Compound	Space group	Case	Theory	Remark	Result
Mg6GeO8	Fm-3m	F on O's site, site 24e at 0.23 0 0	r2SCAN with HSE06 band edges	-	transition level above valence band (+1/-1) 5.23 eV; transition level below conduction band (+1/-1) 0.95 eV
Ba3Ta4O12	Im-3m	-	PBEsol	-	shear modulus 117 GPa; Young's modulus 295 GPa
LiNi₃O₆	C2/m	-	r2SCAN+U+rVV10	the magnetic order is undecided	largest atomic moment 0.93 μB; magnetisation 0.00 T; lead of parallel spins over the best other order 0.0 meV per magnetic atom
trigonal AgC2N3	P3121	+3% uniaxial strain along [1-100]	LC-ωPBE+SOC	-	computed band gap 9.56 eV
PtGa₂/AlSb(001) Schottky contact	-	-	r2SCAN	-	interface energy 0.42 J/m²
CaCo₂BP	I4mm	-	r2SCAN	-	interband ε2 (3 eV) 8.4; interband ε2 (5 eV) 7.0
CsAgHgSe₂	I4̄m2	-	PBEsol+D3(BJ)	-	hole mass (harmonic mean over directions) 0.252 m_e
LaBi₂Cu₂O₄S₂	I4/mmm	-	r2SCAN+rVV10	-	reflectance (450 nm) 23 %; reflectance (550 nm) 21 %; reflectance (633 nm) 24 %; reflectance (650 nm) 24 %